Simulation summary

compound  symmetry  case  functional  E_vac − E_VBM [eV]
ZnGe2Se  R3m  (11-20) surface  r2SCAN+rVV10  5.11